With r2SCAN+rVV10, we obtain for ordered Sn0.5Ge0.25Si0.25N in Pmc21, No. 26 (remark: doubtful) a hole mass (harmonic mean over directions) of 0.433 m_e. With HSE, we obtain for ordered Mg0.5Zn0.5Te in F-43m, No. 216 a calculated least direct gap of 2.28 eV. Calculations on MnCo2B in Pnma (transition: Curie) with PBE force theorem yield a Curie-Weiss temperature by the force theorem of 1001 K, a magnon bandwidth by the force theorem of 557 meV and a spin-wave stiffness by the force theorem of 325 meV Å². With r2SCAN+D4, we obtain for TaXeF7 in P1 an energy of formation of -2.53 eV per atom. Calculations on RbNaO in P4/nmm, No. 129 (temperature: 300) with Boltzmann equation in PET-MAD (on a structure that the potential relaxed and DFT didn't) yield a mean lattice thermal conductivity at 300 K by the Boltzmann equation in a learned potential of 1.80 W/(m K), a lattice thermal conductivity in its best direction at 300 K by the Boltzmann equation in a learned potential of 2.20 W/(m K), a lattice thermal conductivity in its worst direction at 300 K by the Boltzmann equation in a learned potential of 1.10 W/(m K), a ratio of the best direction's lattice thermal conductivity to the worst's at 300 K by the Boltzmann equation in a learned potential of 2.08, a mean lattice thermal conductivity with one isotope of each element at 300 K by the Boltzmann equation in a learned potential of 1.80 W/(m K) and a mean width of the phonons, as a share of their frequency, at 300 K by the Boltzmann equation in a learned potential of 5.6 %. With GGA-PBEsol, we obtain for Ba5Al5Pb in P-6m2, No. 187 a logarithmic mean energy of the phonons that couple of 10.6 meV, a London penetration depth without defects of 99 nm, a coherence length without defects of 2807 nm and a product of λ and the phonons' mean square energy of 96 meV². With r²SCAN, we obtain for beta-Li3Sb (+0.8% (001) biaxial strain) a hole mass (harmonic mean over directions) of 0.296 m_e, an energy relative to the unstrained cell of 0.242 meV/atom and a mean in-plane stress, positive in tension of 0.412 GPa. Calculations on MgRu2Si2 in I4/mmm with GGA-PBE yield an energy of formation of -0.51 eV per atom.